According to MACE-MPA-0 (machine-learned potential), orthorhombic ReCrO4 (space group Immm, orthorhombic) has a unit cell volume of 259.5 Å³ and a number of formula units Z of 4. According to SG4, HfTiNbN3 (space group I4mm) has a unit cell volume (Z = 2) of 125.7 Å³. According to EAM (force field), tetragonal FeCo3PtNi3 (space group P-4m2, tetragonal) has a unit cell volume of 90.73 Å³ and a number of formula units Z of 1. According to r2SCAN+rVV10, monoclinic LiCSO3F3 (space group P2_1/c, monoclinic) has a unit cell volume (36 atoms) of 461.9 Å³. According to r²SCAN, orthorhombic W2Ir3B5 (space group Imm2, orthorhombic) has a unit cell volume (20 atoms) of 212.6 Å³. At the PET-OMat-S (machine-learned potential) level, MoCr2AlC2 (space group P63/mmc) shows a unit cell volume of 134.1 Å³ and a number of atoms in the cell of 12. At the GGA-PBEsol level, K2Cs2SSe (space group P4mm) shows a unit cell volume of 229.2 Å³ and a number of formula units Z of 1. According to GGA-PBEsol, triclinic CdSnSiGeO7 (space group P1, triclinic) has a unit cell volume of 137.7 Å³ and a number of formula units Z of 1. At the r²SCAN level, trigonal Sc2MoC3 (space group P-3m1, trigonal) shows a unit cell volume (6 atoms) of 69.36 Å³. According to HSE06, monoclinic Ni8Sb2P (space group C2/m, monoclinic) has a unit cell volume (Z = 2) of 271.7 Å³. According to r²SCAN, hexagonal YbRh6P4 (space group P-6m2, hexagonal) has a unit cell volume of 154.8 Å³ and a number of atoms in the cell of 11. At the r²SCAN level, orthorhombic Ba5NiSn2 (space group Fmmm, orthorhombic) shows a unit cell volume of 2593 Å³ and a number of atoms in the cell of 64. According to PET-OMat-S (machine-learned potential), monoclinic Nb2MoAl7Co (space group Cm, monoclinic) has a unit cell volume (22 atoms) of 338.3 Å³ and a volume per atom of 15.38 Å³. At the GGA-PBEsol level, tetragonal K3BaSe2Cl (space group P4/mmm, tetragonal) shows a unit cell volume (Z = 1) of 265.6 Å³. At the r²SCAN level, tetragonal ordered Mg0.5Cd0.5SnAs2 (space group I-4, tetragonal) shows a unit cell volume of 447.8 Å³ and a number of atoms in the cell of 16. According to r²SCAN, tetragonal KLaTiO4 (space group P4/nmm, tetragonal) has a unit cell volume of 198.9 Å³ and a number of atoms in the cell of 14. At the GGA-PBE level, tetragonal ordered PbZr0.5Ti0.5O3 (space group P4mm, tetragonal) shows a unit cell volume (10 atoms) of 140.6 Å³. At the r²SCAN level, tetragonal Ag2SeI4 (space group I4/m, tetragonal) shows a unit cell volume of 500.1 Å³ and a number of formula units Z of 2. At the GGA-PBEsol level, rhombohedral In3AlP4 (space group R3m, rhombohedral) shows a unit cell volume (hexagonal axes) of 578.0 Å³ and a number of formula units Z of 3. According to r²SCAN, hexagonal Zn3Sc3N5 (space group P6_3/mmc, hexagonal) has a unit cell volume of 250.4 Å³ and a number of atoms in the cell of 22. According to PET-MAD-S 1.6 (machine-learned potential), trigonal MgGeN2 (space group P3m1, trigonal) has a unit cell volume (Z = 1) of 47.83 Å³. At the GGA-PBE level, trigonal Sc2InN3 (space group P-3m1, trigonal) shows a unit cell volume of 72.36 Å³ and a number of formula units Z of 1. At the r²SCAN level, trigonal NaTlGeF6 (space group P312, trigonal) shows a unit cell volume of 154.5 Å³ and a number of atoms in the cell of 9. According to optB88-vdW, orthorhombic ordered Cd0.2Mg0.8S0.6Te0.4 (space group Imm2, orthorhombic) has a unit cell volume (20 atoms) of 557.8 Å³.